| Formula | Space group | Theory | Result |
|---|---|---|---|
| Ta4GaC2As | P-6m2, hexagonal | r²SCAN | conventional cell volume 113.7 Å³; number of formula units Z 1 |
| AuAg2Sn | P4/mmm, tetragonal | PET-OMat-S (machine-learned potential) | unit cell volume 77.76 Å³; number of formula units Z 1; volume per atom 19.44 Å³ |
| lanthanum dititanate pyrochlore | - | GGA-PBEsol | unit cell volume (88 atoms) 1114 Å³ |
| pyrite-type SiN2 | - | r²SCAN | volume of the unit cell (12 atoms) 87.57 Å³; volume per atom 7.298 Å³ |
| ZrAu2 | I4/mmm, tetragonal | optB86b-vdW | unit cell volume 111.8 Å³; number of atoms in the cell 6 |
| BaCuAuO4 | C2/c | HSE | unit-cell volume 398.2 Å³; number of atoms in the cell 28 |
| LiBTe2 | P3m1, trigonal | PBE+D3(BJ) | unit cell volume 90.28 Å³; number of atoms in the cell 4; volume per atom 22.57 Å³ |
| CdHgS2 | Pmn2_1, orthorhombic | Stillinger-Weber (force field) | conventional cell volume 199.9 Å³; number of formula units Z 2; volume per atom 24.98 Å³ |
| InAsS3 | Immm | SevenNet-l3i5 (machine-learned potential) | conventional cell volume (Z = 4) 533.5 Å³; volume per atom 26.67 Å³ |
| Ti3Co13 | P-6m2, hexagonal | EAM (force field) | volume of the conventional unit cell 195.9 Å³; number of formula units Z 1 |
| Zr2TaRu6Sn3 | Cmmm | r²SCAN+SOC | volume of the conventional unit cell 399.1 Å³; number of atoms in the cell 24 |
| MgZnSnGeO6 | R3, rhombohedral | GGA-PBE | unit cell volume (hexagonal axes) 328.5 Å³; number of formula units Z 3; volume per atom 10.95 Å³ |